DFT results

hexagonal YIrP [P6$_{3}$/mmc]
functional: DFT-r2SCAN
ρλ product along the least favorable axis: 26.5 ×10⁻¹⁶ Ω m²

trigonal La$_{2}$Pd$_{4}$AlSn [P-3m1]
functional: DFT-r2SCAN
La 5d electron count per atom (filled states): 2.0
band center ε_5d − E$_{F}$ of occupied La states: -2.51 eV
La 4f electron count per atom (filled states): 0.2
band center ε_4f − E$_{F}$ of occupied La states: -2.33 eV
Pd 4d electron count per atom (filled states): 9.3
band center ε_4d − E$_{F}$ of occupied Pd states: -3.33 eV

MnIr3 [Pm-3m]
functional: DFT-r2SCAN
optical absorption per unit volume of a small spherical particle in water between 400 and 700 nm: 8.1 μm²/μm³
optical absorption per unit volume of a small spherical particle in water between 700 and 1350 nm: 2.5 μm²/μm³

trigonal Cs$_{2}$KBi$_{2}$Cl$_{9}$ [P321]
functional: r²SCAN+rVV10
energy spacing of the two uppermost valence bands: 0.73 eV

tetragonal LaRhCuSi$_{2}$ [I-4m2]
functional: DFT-r2SCAN
principal EFG component V$_{zz}$ at the La site: -0.67 ×10²¹ V/m²
La-site field-gradient asymmetry parameter: 0.00
La quadrupolar coupling constant C$_{Q}$ (absolute value): 3.31 MHz
position of the highest-frequency peak in the lanthanum NQR spectrum: 0.710 MHz
principal EFG component V$_{zz}$ at the Rh site: -2.73 ×10²¹ V/m²
Rh-site field-gradient asymmetry parameter: 0.00

LaAlGe [I41md], neutral Ge vacancy, Ge-rich
functional: DFT-r2SCAN
remark: ends as Al on Ge's site beside a vacancy of Al
formation energy before geometry optimization: 2.62 eV

hexagonal NiSn [P6$_{3}$/mmc]
functional: DFT-r2SCAN
D(E) averaged from about 0.2 eV below to about 0.2 eV above E$_{F}$: 0.501 states/eV per atom
mean magnitude of the group velocity on the Fermi surface: 7.239 10⁵ m/s
polarization-averaged intraband plasma energy: 7.139 eV
basal-plane Drude plasma energy ħω_p: 7.853 eV
Drude ħω_p (c-axis component): 5.436 eV
direction-averaged ρλ: 8.448 10⁻¹⁶ Ω m²

tetragonal LiZn$_{2}$GaS$_{4}$ [I-42m]
functional: SOGGA
average high-frequency dielectric constant: 5.581
directionally averaged long-wavelength refractive index: 2.362
linear birefringence (e-ray index minus o-ray index): 0.031

orthorhombic Y$_{2}$ScRhGa$_{3}$Sn$_{2}$ [Amm2]
functional: DFT-r2SCAN
principal EFG component V$_{zz}$ at the Rh site: -2.53 ×10²¹ V/m²
Rh-site field-gradient asymmetry parameter: 0.62
principal EFG component V$_{zz}$ at the Sn site: -16.6 ×10²¹ V/m²
Sn-site field-gradient asymmetry parameter: 0.07

antipolar orthorhombic zirconium(IV) oxide
functional: DFT-r2SCAN
conduction-band effective mass: 2.00 m₀

MnGeO3 [C2/c], Sb substituting for Ge, 1 in 8
functional: DFT-r2SCAN
remark: not the ground state
a: 10.10 angstrom
length of lattice vector b: 9.219 angstrom
c-axis length: 5.297 angstrom
average of the 4 shortest interatomic distances from the doping site: 2.072 angstrom
lattice volume change on a per-atom basis: 1.467 %

Ga2SnO4 [Ama2]
functional: DFT-HSE06
calculated band-gap energy: 4.2 eV